DFT results

Calculations on La₆Ge₂SbSe₃ [#12] with r2SCAN+rVV10 yield a unscreened plasma energy of free electrons of 2.70 eV, a least unscreened plasma energy over polarisations of 2.59 eV, a lowest plasmon of 11.73 eV, a sunlight absorbed by an opaque piece of 66 %, a daylight through a 10 nm film of 48 % and a width of hyperbolic range of 0.00 eV.